Calculated properties

We ran r²SCAN on MoN4Ru2Ti (space group #156) and found that its cell volume is 80.73 Å³ and its number of atoms in the cell is 8.